1. V2WMo (space group Fm-3m), at 3 GPa: HSEsol lowest zone-center optical phonon frequency (negative if imaginary) 195.2 1/cm